When β-N₄Si₃ is calculated with LDA, the volume of the conventional unit cell (14 atoms) is 143.8 Å³.
We ran r2SCAN+SOC on La2Pd2Sn in P4/mbm and found that its unit cell volume (10 atoms) is 247.9 Å³.
We ran r²SCAN on orthorhombic Nb₅Re in Cmmm and found that its cell volume V is 207.4 Å³ and its number of formula units Z is 2.
We ran LDA on cubic KRbTe in F-43m and found that its unit cell volume (12 atoms) is 540.9 Å³ and its volume per atom is 45.08 Å³.
When orthorhombic AgCsPRb in Ama2 is calculated with PET-OMat-S+D3(BJ) (machine-learned potential), the unit cell volume is 517.0 Å³ and the number of formula units Z is 4.
When rhombohedral Ba₂NdO₆Sb in R-3 is calculated with r²SCAN, the cell volume (hexagonal axes) is 474.9 Å³ and the number of atoms in the cell is 30.
When monoclinic I₂OS in P2₁/m is calculated with r2SCAN+D3(BJ)-ATM, the cell volume V (8 atoms) is 249.4 Å³.
We ran GGA-PBE on orthorhombic O₂SZn₃ in Imm2 and found that its conventional cell volume (Z = 2) is 174.5 Å³.
When rhombohedral GaInPSb in R3m is calculated with r²SCAN, the unit cell volume (hexagonal axes) is 657.3 Å³ and the number of formula units Z is 6.
We ran SCAN on orthorhombic HgPb₃SeTe₃ in Amm2 and found that its unit-cell volume is 534.4 Å³ and its number of atoms in the cell is 16.
When monoclinic Cd₃MgO₆Zn₂ in Cm is calculated with HSE, the unit cell volume (24 atoms) is 337.0 Å³.
When MgNbRuIr in F-43m is calculated with r²SCAN, the volume of the conventional unit cell (16 atoms) is 243.5 Å³.
When rhombohedral Au₃Se₂Tl in R-3m is calculated with r2SCAN+rVV10, the cell volume (hexagonal axes, 18 atoms) is 515.3 Å³.
When Sc2YAlN4 in P3m1 is calculated with GGA-PBEsol, the volume of the unit cell is 109.2 Å³ and the number of formula units Z is 1.
When MoMnRhGe in F-43m is calculated with r²SCAN, the volume of the unit cell (16 atoms) is 224.3 Å³.
We ran HSE on orthorhombic Al₂Fe in Fddd and found that its unit cell volume (24 atoms) is 296.6 Å³.
When hexagonal Ho₂Ni₁₂P₇ in P-6 is calculated with GGA-PBE, the cell volume (21 atoms) is 258.9 Å³.
When rhombohedral GeO₆SnZn₂ in R3 is calculated with GGA-PBE, the volume of the unit cell (hexagonal axes) is 323.3 Å³ and the number of formula units Z is 3.
We ran MS-PBEl on tetragonal Se₃Sr₄Te in P4/mmm and found that its volume of the conventional unit cell is 269.5 Å³ and its number of formula units Z is 1.
We ran HSE on rhombohedral BaS in R3m and found that its conventional cell volume (hexagonal axes, 12 atoms) is 392.3 Å³.
When trigonal Mo₇N₈W in P3m1 is calculated with revTPSS, the unit cell volume is 160.8 Å³ and the number of formula units Z is 1.
When CoSbTe in P213 is calculated with r²SCAN, the unit cell volume is 244.1 Å³ and the number of formula units Z is 4.
We ran PET-OMat-S (machine-learned potential) on trigonal BePbSe₃Zn in P3m1 and found that its conventional cell volume (Z = 1) is 153.0 Å³.
We ran GGA-PBEsol on orthorhombic Mg₂Pb₄S₅Se in Pmm2 and found that its volume of the unit cell is 283.2 Å³ and its number of atoms in the cell is 12.